DFT results

Formula & Symmetry & Functional & Remark & Result \\
\hline
Hf1 Pb1 Pd6 & P4/mmm & r2SCAN & - & conventional cell volume (Z = 1) 130.7 Å³; volume per atom 16.34 Å³ \\
Ag1 Al1 Ga4 S8 & P-42m & TM & doubtful: the cell isn't fully relaxed & volume of the conventional unit cell 294.7 Å³; number of atoms in the cell 14; volume per atom 21.05 Å³ \\
H4 Mg1 Ni1 Tb1 & P2$_1$3 & r2SCAN & - & unit cell volume (28 atoms) 291.8 Å³ \\
Cr3 Mo2 W6 & C2/m & r2SCAN & - & cell volume V (Z = 2) 325.0 Å³; volume per atom 14.77 Å³ \\
Al2 As5 B1 Ga2 & R3m & GFN1-xTB (tight binding) & - & cell volume V (hexagonal axes, Z = 3) 625.7 Å³; volume per atom 20.86 Å³ \\
Ag1 Co1 & Pmmn & PBE & - & unit cell volume (Z = 2) 58.51 Å³ \\
defect chalcopyrite zinc thiogallate & I-4 & r2SCAN+rVV10 & - & volume of the unit cell 288.0 Å³; number of atoms in the cell 14 \\
YRhInGa4 & P4/mmm & SevenNet-0 (machine-learned potential) & - & conventional cell volume (7 atoms) 135.7 Å³ \\
rock-salt cadmium oxide & - & PBE & - & unit-cell volume 109.0 Å³; number of atoms in the cell 8; volume per atom 13.63 Å³ \\
Ru1 Te1 Ti1 & F-43m & PBEsol & - & volume of the conventional unit cell 224.5 Å³; number of atoms in the cell 12; volume per atom 18.71 Å³ \\
Pb4S2SeTe & I-4m2 & r2SCAN & - & cell volume V (16 atoms) 473.0 Å³ \\
C11b molybdenum disilicide & - & PET-OMATPES (a learned potential that was trained on r2SCAN), at its own relaxed structure and not DFT's & - & unit cell volume 80.28 Å³; number of formula units Z 2 \\
C1 Na4 O4 & P-1 & r2SCAN & - & unit cell volume (18 atoms) 202.1 Å³; volume per atom 11.23 Å³ \\
SnSiO4 & Pc & PBEsol & - & unit cell volume (12 atoms) 181.7 Å³; volume per atom 15.14 Å³ \\
Cd2 Pt1 Zn1 & P4/mmm & PBEsol & - & volume of the unit cell (Z = 1) 69.03 Å³; volume per atom 17.26 Å³ \\
Ag5 Au1 In2 & C222 & LDA & - & unit cell volume (Z = 2) 274.7 Å³; volume per atom 17.17 Å³ \\